Calculated properties

## RuAgCu2 in No. 156
r2SCAN results
frequency of the lowest Γ-point optical mode (negative values denote imaginary frequencies): 60.35 cm^-1

## Ac2OsTe in No. 225
r2SCAN results
volume per atom: 29.6 A^3/atom

## In17Mo4S32 in No. 160
r2SCAN results
volume per atom: 22.4 A^3/atom

## ScGaN2 in No. 156
PET-OMat-S+D3(BJ) (machine-learned potential) results
volume per atom: 12.9 A^3/atom

## BiSb3S3Te3, magnesium incorporated on the antimony sublattice (site 2 of 3) in a sheet, 1/6 substitution
PBEsol results
ΔE_sub: -1.11 eV

## W5B2(111) in No. 65
r2SCAN results
surface energy: 3.03 J/m2

## Sb2AlNAs2 in No. 119
PBEsol results
volume per atom: 23.4 A^3/atom

## Hf2Al in No. 140
r²SCAN+rVV10 results
magnetic moment: 0.00 μB per atom